Computed values

According to DFT-PBE, Sr2Ir (space group Fm-3m) has a volume of the unit cell (12 atoms) of 383.6 Å³. At the DFT-r2SCAN level, Tl3AsSe3 (space group R3m) shows a volume of the unit cell (hexagonal axes, Z = 3) of 632.1 Å³ and a volume per atom of 30.10 Å³. At the DFT-r2SCAN level, ZrPtNiGa (space group #187) shows a volume of the unit cell (Z = 2) of 127.2 Å³. At the DFT-PBEsol level, silver gallium diselenide (space group #166) shows a volume of the unit cell (hexagonal axes) of 235.1 Å³ and a number of formula units Z of 3. At the rVV10 level, Ge2H2Cl4 (space group #14) shows a volume of the unit cell (16 atoms) of 363.8 Å³. According to DFT-r2SCAN, La3Cu4In2 (space group #12) has a volume of the unit cell (Z = 2) of 413.1 Å³. According to DFT-PBEsol, Y3Sc3AsTe5 (space group #8) has a volume of the unit cell (Z = 2) of 616.5 Å³. According to DFT-r2SCAN, Rb2AgAlI6 (space group Fm-3m) has a volume of the unit cell of 1555 Å³, a number of atoms in the cell of 40 and a volume per atom of 38.87 Å³.